First-principles data

When CaAg2S2 in I41/amd is calculated with vdW-DF, the volume of the conventional unit cell (20 atoms) is 460.6 Å³.

We ran BLYP+D3 on InGaP2 in P3m1 and found that its volume of the unit cell is 97.07 Å³ and its number of atoms in the cell is 4.

When cubic perovskite potassium tin iodide is calculated with GGA-PBE, the unit-cell volume (Z = 1) is 246.2 Å³ and the volume per atom is 49.24 Å³.

We ran r²SCAN on Zr2V3Ir in P63/mmc and found that its unit cell volume (Z = 2) is 198.0 Å³.

We ran PET-OMat-S (machine-learned potential) on FeNi2B in Pnma and found that its volume of the conventional unit cell (Z = 4) is 153.4 Å³.

When CuScCl4 in I-4 is calculated with r²SCAN, the volume of the conventional unit cell is 321.2 Å³ and the number of atoms in the cell is 12.

When CsPbPSe4 in Pnma is calculated with r²SCAN+rVV10, the volume of the conventional unit cell is 870.2 Å³ and the number of atoms in the cell is 28.

When Cs4Na4Tl4BiSb3 in R3m is calculated with GGA-PBEsol, the cell volume (hexagonal axes, Z = 3) is 1831 Å³.

We ran GGA-PBEsol on K5RbTe2F2 in I4/mmm and found that its cell volume (20 atoms) is 583.0 Å³.

When CsKSn2As2 in P3m1 is calculated with PET-OMat-S+D3(BJ) (machine-learned potential), the conventional cell volume is 199.1 Å³ and the number of formula units Z is 1.

When Ra3Si6O9N4 in P3 is calculated with r²SCAN, the volume of the conventional unit cell (Z = 1) is 322.3 Å³.

When LiPbSeI in R3m is calculated with rMS-RPBEl, the cell volume V (hexagonal axes) is 358.8 Å³, the number of formula units Z is 3 and the volume per atom is 29.90 Å³.

We ran MACE-MPA-0 (machine-learned potential) on Ba2PdPtGe6 in Amm2 and found that its cell volume is 447.4 Å³, its number of formula units Z is 2 and its volume per atom is 22.37 Å³.

We ran PET-OMat-S (machine-learned potential) on NbRu2Al3 in P4/mmm and found that its unit cell volume (6 atoms) is 88.29 Å³.

When ZnHg3S4 in R3m is calculated with r²SCAN, the cell volume V (hexagonal axes) is 583.6 Å³ and the number of formula units Z is 3.

We ran SCAN on MgPbSe2 in P-3m1 and found that its volume of the unit cell is 99.88 Å³ and its number of formula units Z is 1.